{"compound": "BaSrMg2F8", "space_group": "I-4", "method": "r2SCAN shifted to the HSE06 gap", "direct absorption onset at α = 1 μm⁻¹ [eV]": 8.99, "calculated optical absorption onset relative to Eg [eV]": 0.09, "direct absorption onset at α = 10 μm⁻¹ [eV]": 9.57, "linear absorption coefficient (direct transitions, 589 nm) [per μm]": 0.00, "ideal solar cell efficiency η (thickness L = 0.5 μm, direct absorption) [%]": 0.0}
{"compound": "K3LiZn2H8", "space_group": "P-3m1", "method": "r2SCAN shifted to the HSE06 gap", "direct absorption onset at α = 1 μm⁻¹ [eV]": 5.69, "calculated optical absorption onset relative to Eg [eV]": 0.57, "direct absorption onset at α = 10 μm⁻¹ [eV]": 5.77, "linear absorption coefficient (direct transitions, 589 nm) [per μm]": 0.00, "ideal solar cell efficiency η (thickness L = 0.5 μm, direct absorption) [%]": 0.0}
{"compound": "Ca2AlO3Br", "space_group": "P4/nmm", "method": "r2SCAN+rVV10 shifted to the HSE06 gap", "direct absorption onset at α = 1 μm⁻¹ [eV]": 6.58, "calculated optical absorption onset relative to Eg [eV]": 0.81, "direct absorption onset at α = 10 μm⁻¹ [eV]": 7.11, "linear absorption coefficient (direct transitions, 589 nm) [per μm]": 0.00, "ideal solar cell efficiency η (thickness L = 0.5 μm, direct absorption) [%]": 0.0}
{"compound": "NaTlNpCl6", "space_group": "P-31c", "method": "r2SCAN+rVV10 shifted to the HSE06 gap", "direct absorption onset at α = 1 μm⁻¹ [eV]": 3.12, "calculated optical absorption onset relative to Eg [eV]": 0.16, "direct absorption onset at α = 10 μm⁻¹ [eV]": 4.53, "linear absorption coefficient (direct transitions, 589 nm) [per μm]": 0.00, "ideal solar cell efficiency η (thickness L = 0.5 μm, direct absorption) [%]": 2.3}
{"compound": "Sb2Si3O9", "space_group": "P6_3/m", "method": "r2SCAN+rVV10 shifted to the HSE06 gap", "direct absorption onset at α = 1 μm⁻¹ [eV]": 6.05, "calculated optical absorption onset relative to Eg [eV]": 0.56, "direct absorption onset at α = 10 μm⁻¹ [eV]": 6.58, "linear absorption coefficient (direct transitions, 589 nm) [per μm]": 0.00, "ideal solar cell efficiency η (thickness L = 0.5 μm, direct absorption) [%]": 0.0}
{"compound": "Tl2U3O8(TeO3)2", "space_group": "P-1", "method": "r2SCAN shifted to the HSE06 gap", "direct absorption onset at α = 1 μm⁻¹ [eV]": 3.99, "calculated optical absorption onset relative to Eg [eV]": 0.18, "direct absorption onset at α = 10 μm⁻¹ [eV]": 4.45, "linear absorption coefficient (direct transitions, 589 nm) [per μm]": 0.00, "ideal solar cell efficiency η (thickness L = 0.5 μm, direct absorption) [%]": 0.0}
{"compound": "CaMg14ZnO16", "space_group": "Pmmm", "method": "r2SCAN shifted to the HSE06 gap", "direct absorption onset at α = 1 μm⁻¹ [eV]": 6.13, "calculated optical absorption onset relative to Eg [eV]": 0.79, "direct absorption onset at α = 10 μm⁻¹ [eV]": 6.68, "linear absorption coefficient (direct transitions, 589 nm) [per μm]": 0.00, "ideal solar cell efficiency η (thickness L = 0.5 μm, direct absorption) [%]": 0.0}
{"compound": "C14H14S2", "space_group": "P2_1/c", "method": "r2SCAN+rVV10 shifted to the HSE06 gap", "direct absorption onset at α = 1 μm⁻¹ [eV]": 4.23, "calculated optical absorption onset relative to Eg [eV]": 0.00, "direct absorption onset at α = 10 μm⁻¹ [eV]": 4.54, "linear absorption coefficient (direct transitions, 589 nm) [per μm]": 0.00, "ideal solar cell efficiency η (thickness L = 0.5 μm, direct absorption) [%]": 0.0}
{"compound": "CuMg14ZnO16", "space_group": "Pmmm", "method": "r2SCAN shifted to the HSE06 gap", "direct absorption onset at α = 1 μm⁻¹ [eV]": 3.07, "calculated optical absorption onset relative to Eg [eV]": 0.01, "direct absorption onset at α = 10 μm⁻¹ [eV]": 3.08, "linear absorption coefficient (direct transitions, 589 nm) [per μm]": 0.00, "ideal solar cell efficiency η (thickness L = 0.5 μm, direct absorption) [%]": 2.6}
{"compound": "Al(NH3)3Cl3", "space_group": "P-1", "method": "r2SCAN+rVV10 shifted to the HSE06 gap", "direct absorption onset at α = 1 μm⁻¹ [eV]": 6.79, "calculated optical absorption onset relative to Eg [eV]": 0.33, "direct absorption onset at α = 10 μm⁻¹ [eV]": 7.59, "linear absorption coefficient (direct transitions, 589 nm) [per μm]": 0.00, "ideal solar cell efficiency η (thickness L = 0.5 μm, direct absorption) [%]": 0.0}
{"compound": "NaBiWO4(SeO4)", "space_group": "I-4", "method": "r2SCAN shifted to the HSE06 gap + spin-orbit coupling", "direct absorption onset at α = 1 μm⁻¹ [eV]": 4.45, "calculated optical absorption onset relative to Eg [eV]": 0.14, "direct absorption onset at α = 10 μm⁻¹ [eV]": 4.48, "linear absorption coefficient (direct transitions, 589 nm) [per μm]": 0.00, "ideal solar cell efficiency η (thickness L = 0.5 μm, direct absorption) [%]": 0.0}
{"compound": "PmHBr2", "space_group": "R3m", "method": "r2SCAN+rVV10 shifted to the HSE06 gap", "remark": "4f levels left out", "direct absorption onset at α = 1 μm⁻¹ [eV]": 4.62, "calculated optical absorption onset relative to Eg [eV]": 0.01, "direct absorption onset at α = 10 μm⁻¹ [eV]": 4.80, "linear absorption coefficient (direct transitions, 589 nm) [per μm]": 0.00, "ideal solar cell efficiency η (thickness L = 0.5 μm, direct absorption) [%]": 0.0}
{"compound": "Ho4O4(BO3)Cl", "space_group": "P2_1/c", "method": "r2SCAN shifted to the HSE06 gap", "remark": "4f levels left out", "direct absorption onset at α = 1 μm⁻¹ [eV]": 6.59, "calculated optical absorption onset relative to Eg [eV]": 0.12, "direct absorption onset at α = 10 μm⁻¹ [eV]": 7.19, "linear absorption coefficient (direct transitions, 589 nm) [per μm]": 0.00, "ideal solar cell efficiency η (thickness L = 0.5 μm, direct absorption) [%]": 0.0}
{"compound": "InZrTaO6", "space_group": "P-31c", "method": "r2SCAN shifted to the HSE06 gap", "direct absorption onset at α = 1 μm⁻¹ [eV]": 5.15, "calculated optical absorption onset relative to Eg [eV]": 0.62, "direct absorption onset at α = 10 μm⁻¹ [eV]": 5.59, "linear absorption coefficient (direct transitions, 589 nm) [per μm]": 0.00, "ideal solar cell efficiency η (thickness L = 0.5 μm, direct absorption) [%]": 0.0}
{"compound": "ZnCrRhO4", "space_group": "Imma", "method": "r2SCAN+U shifted to the HSE06 gap", "direct absorption onset at α = 1 μm⁻¹ [eV]": 3.58, "calculated optical absorption onset relative to Eg [eV]": 0.56, "direct absorption onset at α = 10 μm⁻¹ [eV]": 3.89, "linear absorption coefficient (direct transitions, 589 nm) [per μm]": 0.00, "ideal solar cell efficiency η (thickness L = 0.5 μm, direct absorption) [%]": 0.9}
{"compound": "Gd3(SeO3)4F", "space_group": "P6_3mc", "method": "r2SCAN shifted to the HSE06 gap", "direct absorption onset at α = 1 μm⁻¹ [eV]": 5.78, "calculated optical absorption onset relative to Eg [eV]": 0.23, "direct absorption onset at α = 10 μm⁻¹ [eV]": 6.00, "linear absorption coefficient (direct transitions, 589 nm) [per μm]": 0.00, "ideal solar cell efficiency η (thickness L = 0.5 μm, direct absorption) [%]": 0.0}